First-principles data

scheelite-type VYO₄ in I4₁/a, (001) face by r2SCAN => E_surf 0.8 J/m2
YTeAt in Pmmn by HSE06 => computed minimum vertical gap between the valence and conduction bands 2.04 eV, computed E_gap with SO coupling 1.39 eV, computed spin-orbit-corrected direct band-gap energy 1.46 eV
MoCs₂O₂S₂ in P2₁/c by r2SCAN+rVV10 (remark: without LO-TO splitting) => highest Γ-point phonon frequency 901 1/cm
V₄Ag₂SrO₁₂ in P4/nbm by HSE06 => volume per atom 15 Å^3/atom